Ni20Sc3P6 [Fm-3m] by DFT-r2SCAN => electrons per atom (filled shells, Sc 3d) 1.9, band centre from the Fermi level (filled shells, Sc 3d) -2.72 eV, electrons per atom (filled shells, Ni 3d) 8.9, band centre from the Fermi level (filled shells, Ni 3d) -2.40 eV, electrons per atom (filled shells, P 3p) 3.8, band centre from the Fermi level (filled shells, P 3p) -6.25 eV